{"compound": "Ge46S14Se40 glass", "method": "r2SCAN+rVV10", "remark": "a learned potential made the glass", "mass density [g/cm3]": 4.382, "E-modulus [GPa]": 28.037, "average coordination number Z": 2.900, "average bond distance [Å]": 2.441, "formation energy [eV atom⁻¹]": -0.158}
{"compound": "SiO2-B2O3-P2O5-Li2O glass (16 mol% B2O3, 6.4 mol% P2O5 and 5.8 mol% Li2O, balance SiO2)", "method": "r2SCAN+rVV10", "remark": "a learned potential made the glass; the cells have voids", "mass density [g/cm3]": 2.20}
{"compound": "Zr4Si5Se3", "space_group": "P4mm", "method": "r2SCAN meta-GGA", "ρ [g/cm3]": 5.56, "E_hull (compound itself excluded from the hull) [meV/atom]": 107, "cohesive energy [eV atom⁻¹]": 5.43, "density of states at the Fermi level [per eV per atom]": 0.29}
{"compound": "SrPb4O5", "space_group": "C2/m", "method": "DFT (PBEsol)", "ρ [g/cm3]": 9.534, "average nearest-neighbor distance ⟨dNN⟩ [Å]": 2.500, "length of lattice vector a [Å]": 12.14, "unit-cell parameter b [Å]": 3.652, "c-axis lattice parameter [Å]": 8.974, "cell angle beta (conventional cell) [°]": 119.3}
{"compound": "CaPd4Sn6", "space_group": "I-42m", "method": "r2SCAN meta-GGA", "remark": "elastically unstable", "ρ [g/cm3]": 7.86}
{"compound": "Au8OF6", "space_group": "R-3", "method": "r2SCAN meta-GGA", "ρ [g/cm3]": 12.11, "length of lattice vector a [Å]": 9.053}
{"compound": "Nb2VB6", "space_group": "P6/mmm", "method": "r2SCAN meta-GGA", "ρ [g/cm3]": 6.36, "E_hull (compound itself excluded from the hull) [meV/atom]": 14, "cohesive energy [eV atom⁻¹]": 6.83, "density of states at the Fermi level [per eV per atom]": 0.35}
{"compound": "Sc2CS", "space_group": "R-3m", "method": "r2SCAN meta-GGA", "ρ [g/cm3]": 3.65, "E_hull (compound itself excluded from the hull) [meV/atom]": -62, "cohesive energy [eV atom⁻¹]": 6.21, "density of states at the Fermi level [per eV per atom]": 0.03}